Calculated properties

[r2SCAN meta-GGA] CaZn2Al2 (I4/mmm): resistivity temperature coefficient α at 300 K = 0.38 % per K, electrical resistivity at 77 K = 1.1 micro-ohm cm, 300 K resistivity of a 8 nm line along the most conductive of the three axes = 21 micro-ohm cm, current-weighted MFP at 300 K = 15 nm, Drude relaxation time at 300 K = 14 fs, κel at 300 K from the Wiedemann–Franz relation = 85 W m-1 K-1
[r2SCAN meta-GGA] cubic thulium dihydride: resistivity temperature coefficient α at 300 K = 0.40 % per K, electrical resistivity at 77 K = 2.4 micro-ohm cm, 300 K resistivity of a 8 nm line along the most conductive of the three axes = 25 micro-ohm cm, current-weighted MFP at 300 K = 10 nm, Drude relaxation time at 300 K = 13 fs, κel at 300 K from the Wiedemann–Franz relation = 51 W m-1 K-1
[PBEsol+SOC] WSi (P4/nmm): resistivity temperature coefficient α at 300 K = 0.39 % per K, electrical resistivity at 77 K = 2.0 micro-ohm cm, 300 K resistivity of a 8 nm line along the most conductive of the three axes = 44 micro-ohm cm, current-weighted MFP at 300 K = 17 nm, Drude relaxation time at 300 K = 30 fs, κel at 300 K from the Wiedemann–Franz relation = 43 W m-1 K-1
[r2SCAN meta-GGA] Y2Ni3PdGe4 (P-4m2): resistivity temperature coefficient α at 300 K = 0.36 % per K, electrical resistivity at 77 K = 3.8 micro-ohm cm, 300 K resistivity of a 8 nm line along the most conductive of the three axes = 31 micro-ohm cm, current-weighted MFP at 300 K = 5.6 nm, Drude relaxation time at 300 K = 9.3 fs, κel at 300 K from the Wiedemann–Franz relation = 32 W m-1 K-1